Simulation summary

Formula, Symmetry, Case, Method, Result
InBi₃S₆, R3m, (0001)-plane biaxial strain: +4.5%, rVV10, lowest optical phonon at the zone centre (negative if imaginary) 18.32 cm⁻¹
Sn₂SiSe₆, R3̄, -, r2SCAN+D3(BJ), lowest optical phonon at the zone centre (negative if imaginary) 59.72 cm⁻¹
Ga₃Al₂AsBi₄, Imm2, at the lattice parameters of Ga₃Al₂AsSb₄, PET-OMat-S (machine-learned potential), lowest optical phonon at the zone centre (negative if imaginary) 21.58 cm⁻¹
CoPtO₂, R3̄m, (101̄0)-plane biaxial strain: -1.5%, DFT (PBEsol), lowest optical phonon at the zone centre (negative if imaginary) 163.0 cm⁻¹
Mg2YZn4, I4/mmm, -, PET-OMAD-S (machine-learned potential), lowest optical phonon at the zone centre (negative if imaginary) 64.34 cm⁻¹
stannite-type ZnCu₂GeSe₄, -, -, DFT (r2SCAN), lowest optical phonon at the zone centre (negative if imaginary) 62.81 cm⁻¹
RhMoV₂, Fm3̄m, -, SG4, lowest optical phonon at the zone centre (negative if imaginary) 173.3 cm⁻¹
Zn₂TaTi₃, P3̄m1, -, DFT (PBEsol), lowest optical phonon at the zone centre (negative if imaginary) 63.01 cm⁻¹
BiYO₄, C2/c, -, DFT (r2SCAN), lowest optical phonon at the zone centre (negative if imaginary) 96.52 cm⁻¹; mean lattice thermal conductivity at 300 K 3.999 W/(m K); mean lattice thermal conductivity at 300 K with a single isotope of each element 4.001 W/(m K)
ordered In₀.₈Ga₀.₂P₀.₆As₀.₄, Imm2, -, DFT (r2SCAN), lowest optical phonon at the zone centre (negative if imaginary) 47.23 cm⁻¹; mean lattice thermal conductivity at 300 K 20.44 W/(m K); mean lattice thermal conductivity at 300 K with a single isotope of each element 20.54 W/(m K)
wolframite-type TaScO₄, -, -3% [010] uniaxial strain, DFT (PBEsol), lowest optical phonon at the zone centre (negative if imaginary) 112.0 cm⁻¹; mean electronic relative permittivity 5.141; long-wavelength refractive index (mean over directions) 2.268
Pt2CuLi, Pmmm, -, MACE-MPA-0 (machine-learned potential), lowest optical phonon at the zone centre (negative if imaginary) 54.99 cm⁻¹
Au₂ScHgSi₂, P6̄m2, -, DFT (r2SCAN), lowest optical phonon at the zone centre (negative if imaginary) 57.89 cm⁻¹
Al₂In₂NP₃, Amm2, (001)-plane biaxial strain: -4.5%, MACE-MPA-0+D3(BJ) (machine-learned potential), lowest optical phonon at the zone centre (negative if imaginary) 43.79 cm⁻¹
ZnBe₂Se₂Te, I4̄m2, -, PET-OMat-S (machine-learned potential), lowest optical phonon at the zone centre (negative if imaginary) 80.11 cm⁻¹
Sn₂TlKBr₆, R3, -, hybrid DFT (HSE06), lowest optical phonon at the zone centre (negative if imaginary) 27.10 cm⁻¹
Rh₂Re, Cmcm, (010)-plane biaxial strain: +2%, DFT (PBEsol), lowest optical phonon at the zone centre (negative if imaginary) 104.2 cm⁻¹
ordered HgSe₀.₅Te₀.₅, R3m, at the lattice parameters of Cd₂SeTe, DFT (r2SCAN), lowest optical phonon at the zone centre (negative if imaginary) 15.17 cm⁻¹
FeGeN₂, P6₃/mmc, -, hybrid DFT (HSE06), lowest optical phonon at the zone centre (negative if imaginary) 63.19 cm⁻¹
Cu4Mg2SiGeS8, Pm, -, DFT (PBEsol), lowest optical phonon at the zone centre (negative if imaginary) 56.85 cm⁻¹
ordered ZrTa₀.₅Nb₀.₅Ge, Immm, (001)-plane biaxial strain: -3%, PET-OMat-S (machine-learned potential), lowest optical phonon at the zone centre (negative if imaginary) 120.3 cm⁻¹
WNb₂TiN₄, P3m1, -, PET-OMAD-S (machine-learned potential), lowest optical phonon at the zone centre (negative if imaginary) 104.5 cm⁻¹
MoSiC₂, P4̄m2, -, DFT (LDA), lowest optical phonon at the zone centre (negative if imaginary) 203.4 cm⁻¹
KAsTe₂, R3m, -, PET-MAD-S 1.6+D3(BJ) (machine-learned potential), lowest optical phonon at the zone centre (negative if imaginary) 64.40 cm⁻¹
Cu₂ZnGeTeSe₃, Cm, -, DFT (r2SCAN), lowest optical phonon at the zone centre (negative if imaginary) 59.97 cm⁻¹
ordered In₀.₅Al₀.₅BP₂, Pm, -, PET-OMat-S (machine-learned potential), lowest optical phonon at the zone centre (negative if imaginary) 57.23 cm⁻¹
Al₄GaInN₃P₃, Cm, -1.5% [100] uniaxial strain, DFT (r2SCAN), lowest optical phonon at the zone centre (negative if imaginary) 97.40 cm⁻¹
NiCoZrSi₂, I4̄m2, +1% [001] uniaxial strain, hybrid DFT (HSE06), lowest optical phonon at the zone centre (negative if imaginary) 166.9 cm⁻¹
SnSi7, Cm, -, DFT (PBEsol), lowest optical phonon at the zone centre (negative if imaginary) 63.77 cm⁻¹
NiIrSb, P4/nmm, -, PET-OMat-S (machine-learned potential), lowest optical phonon at the zone centre (negative if imaginary) 46.20 cm⁻¹
Mg2Cd2HgTe5, R3m, "-3.6% biaxial strain in the (0001) plane, other dimensions held", DFT (PBEsol), lowest optical phonon at the zone centre (negative if imaginary) 13.70 cm⁻¹
TaNb2Mo3, P4/mmm, -, hybrid DFT (HSE06), lowest optical phonon at the zone centre (negative if imaginary) 66.24 cm⁻¹